Task: estimate the r2SCAN+rVV10 result for C14H6Br4F4I2N6 (P-1).
Answer: enthalpy of formation -0.16 eV/atom

Q: What does r²SCAN give for ZrBeBC (P-3m1)?
A: The bulk modulus B0 is 224 GPa.